Formula  Space group  System  Theory  Remark  Result
scheelite strontium tungstate  -  -  r2SCAN meta-GGA  -  electron Fröhlich coupling constant α 5.87; dimensionless Fröhlich parameter α (holes) 5.92; optical dielectric constant entering the Fröhlich polaron model 3.34; ε_static (polaron model input) 8.7; mode-averaged longitudinal polar-optical phonon energy 48 meV
Ta4GaSi  P4/mcc  -  r2SCAN meta-GGA  -  ρ × λ (worst axis) 25.3 ×10⁻¹⁶ Ω m²
C1 Ga1 Ti3  Cmcm  -  DFT (PBEsol)  -  density of electronic states g(E) within roughly 0.4 eV on either side of the Fermi level 0.677 states/eV per atom
Cu4 La1 Ni1  P6̄m2  -  r2SCAN meta-GGA  -  Drude plasma frequency 4.0 eV; root-mean-square Fermi velocity 0.46 ×10⁶ m/s; logarithmic moment ω_ln of the Eliashberg function 13 meV; Allen–Dynes root-mean-square phonon frequency ω_2 15 meV; λ⟨(ħω)²⟩ 67 meV²; λ-weighted median phonon energy 14 meV
Bi2 Cu2 O2 S1 Se1  P4mm  -  HSE06 with spin–orbit coupling  -  undoped electrical conductivity over relaxation time along the a axis at 600 K 0.0034 ×10¹⁸ per Ω m s; undoped electrical conductivity over relaxation time along the a axis at 900 K 0.098 ×10¹⁸ per Ω m s; intrinsic c-axis conductivity per unit relaxation time (σ_c/τ) at T = 600 K 0.0010 ×10¹⁸ per Ω m s; intrinsic c-axis conductivity per unit relaxation time (σ_c/τ) at T = 900 K 0.022 ×10¹⁸ per Ω m s
chalcostibite copper antimony disulfide  -  -  perturbation theory (r2SCAN)  -  electronic contribution to the dielectric constant as entered in AMSET 12.3
Hf1 Se6 Sn1 W1  P1̄  -  r2SCAN+rVV10  -  volume 24.4 Å³/atom
Cs2 F12 Mo3 Na1  R3̄m  -  r2SCAN+U  -  magnetic moment on the molybdenum atom 1.69 μB
C1 Sn3  P3m1  -  GAM  -  volume 25.4 Å³/atom
InGaP₂(001) with a rhenium overlayer  -  -  r2SCAN meta-GGA  -  interface energy 1.19 J m⁻²
Ni1 Pt2 Sc2 Zn1  Ibam  -  r2SCAN meta-GGA  -  calculated electronic band gap 0.00 eV
Y3InS6  Pnnm  at 600 K  r2SCAN meta-GGA  -  κ_lat (a axis) 0.73 W/(m K); b-axis lattice thermal conductivity 0.79 W/(m K); κ_lat (c axis) 1.4 W/(m K)
B2 Co8 Ni1 Si4  I4̄2m  -  r2SCAN meta-GGA  -  principal component of the electric field gradient at the cobalt site 2.60 ×10²¹ V/m²; η of the EFG at Co 0.85; Co quadrupolar coupling magnitude 26.4 MHz; max. NQR freq. (Co) 5.23 MHz; principal component of the electric field gradient at the nickel site -4.02 ×10²¹ V/m²; η of the EFG at Ni 0.00
Cd1 Ni2 O6 Te1  R3  -  r2SCAN+U shifted to the HSE06 gap  -  static refractive index n(0) 2.04; high-frequency dielectric constant 4.16; n at 589 nm 2.10; long-wavelength Δn 0.021; birefringence at a wavelength of 589 nm 0.022; constringence 24
Ta3Ru2In3  P-62m  -  r2SCAN meta-GGA  doubtful  phonon contribution to the basal-plane electrical resistivity at 300 K 376.4 uOhm cm; c-axis electron-phonon resistivity at 300 K 185.5 uOhm cm; λ_e-ph 0.840; electron mean free path at 300 K 2.095 nm
Bi1 Mn1 O6 Pb1  P3̄1c  -  HSE06 hybrid DFT  -  calculated minimum vertical gap between the valence and conduction bands 0.20 eV